Q: What does HSEsol give for AlKMg2S4 (I-42m)?
A: The magnetic moment is 0.0 μB/atom.

Task: estimate the r2SCAN+D4 result for cadmium dihydroxide (Pmn2_1).
Answer: magnetic moment 0.0 μB/atom

Task: estimate the r2SCANh result for magnesium dioxide (Pa-3).
Answer: magnetic moment 0.0 μB/atom

Q: What does r2SCAN give for Ac2GaRhO6 (R-3)?
A: The magnetic moment is 0.0 μB/atom.

Task: estimate the HSE06 result for BaO4SrTi (I4mm).
Answer: magnetic moment 0.0 μB/atom

Q: What does r2SCAN+rVV10 give for NaPH2S4 (Fdd2)?
A: The magnetic moment is 0.0 μB/atom.

Q: What does r2SCAN give for LuMg2 (P4/nmm) (remark: the magnetic order is undecided)?
A: The magnetic moment is 0.1 μB/atom.

Task: estimate the r2SCAN result for Al3Ni2Rh (P4/mmm).
Answer: magnetic moment 0.0 μB/atom